First-principles data

formula	symmetry	case	functional	remark	result
Si	-	complex formed by oxygen in an interstitial position and hydrogen in an interstitial position	HSE06	-	complex binding energy ((H_{i}-O_{i})^+1 from H_{i}^+1 + O_{i}^0, isolated defects minus complex) 0.32 eV; complex binding energy ((H_{i}-O_{i})^-1 from H_{i}^-1 + O_{i}^0, isolated defects minus complex) 0.49 eV
beta-Si3N4	-	complex formed by a hafnium substitutional on silicon and a germanium substitutional on silicon	PBE0	-	complex binding energy ((Ge_{Si}-Hf_{Si})^0 from Ge_{Si}^0 + Hf_{Si}^0, isolated defects minus complex) -0.06 eV; complex binding energy ((Ge_{Si}-Hf_{Si})^-2 from Ge_{Si}^-2 + Hf_{Si}^0, isolated defects minus complex) 0.67 eV
beta-Ga2O3	C2/m	Ge on Ga's site next to Hf on Ga's site	PBE0	-	complex binding energy ((Ge_{Ga}-Hf_{Ga})^+2 from Ge_{Ga}^+1 + Hf_{Ga}^+1, isolated defects minus complex) -0.32 eV
zinc-blende SiGe	F-43m	Sn on Ge's site next to interstitial F, an ordered alloy	HSE06	Sn_Ge(0) can rearrange into a lower defect; F_i can rearrange into a lower defect	complex binding energy ((Sn_{Ge}-F_{i})^-1 from Sn_{Ge}^0 + F_{i}^-1, isolated defects minus complex) 0.04 eV